According to SevenNet-0 (machine-learned potential), W3Rh2Pt in P4/mmm, No. 123 has a cell volume V of 91.52 Å³, a number of formula units Z of 1 and a volume per atom of 15.25 Å³.

According to r²SCAN, VWIr10 in Imm2 has a cell volume V (24 atoms) of 342.5 Å³.

According to PET-OMat-S (machine-learned potential), WCu8 in I4/mmm has a volume of the conventional unit cell (Z = 2) of 223.4 Å³.

At the r2SCAN+rVV10 level, MnFeSe2 in P-4m2, No. 115 shows a conventional cell volume of 74.40 Å³ and a number of atoms in the cell of 4.